* hexagonal ordered W0.5Mo0.5Te2 (No. 187): rev-vdW-DF2 conventional cell volume (6 atoms) 153.9 Å³, volume per atom 25.66 Å³